First-principles data

According to GGA-PBE, Y2ScSb3 (Immm) has a volume of the conventional unit cell (Z = 2) of 341.4 Å³.
According to r2SCAN meta-GGA, Sn5S4Se (R-3m) has a volume of the conventional unit cell (hexagonal axes, 30 atoms) of 751.0 Å³.
According to SevenNet-l3i5 (machine-learned potential), Mn3FeSb4 (P2/m) has a volume of the conventional unit cell of 154.8 Å³ and a number of atoms in the cell of 8.
According to GGA-PBEsol, Nb2MoIr (Fm-3m) has a volume of the conventional unit cell (16 atoms) of 256.1 Å³ and a volume per atom of 16.01 Å³.
According to GGA-PBEsol, PbS (F4̄3m, #216) has a volume of the conventional unit cell of 279.2 Å³ and a number of atoms in the cell of 8.
According to HSE06 hybrid DFT, SrCa7Ge16O40 (C2) has a volume of the conventional unit cell (128 atoms) of 1473 Å³.
At the r²SCAN+rVV10 level, TiAgAu2P5 (Pm) shows a volume of the conventional unit cell of 1241 Å³, a number of formula units Z of 8 and a volume per atom of 17.23 Å³.
According to B3LYP, Heusler Co2MnSi (Fm-3m) has a volume of the conventional unit cell of 180.8 Å³ and a number of formula units Z of 4.
At the r2SCAN meta-GGA level, AuO₄Ta (P4₂/mcm, #132) shows a volume of the conventional unit cell of 164.8 Å³ and a number of atoms in the cell of 12.
At the r2SCAN meta-GGA level, InAu2PbSn2 (R3m) shows a volume of the conventional unit cell (hexagonal axes, 18 atoms) of 462.3 Å³.
According to MACE-MPA-0+D3(BJ) (machine-learned potential), IrLiTe₂ (P6₃/mmc, #194) has a volume of the conventional unit cell (8 atoms) of 180.5 Å³.
According to HSE06 hybrid DFT, HgMg₄S₅ (I4̄, #82) has a volume of the conventional unit cell (20 atoms) of 465.4 Å³.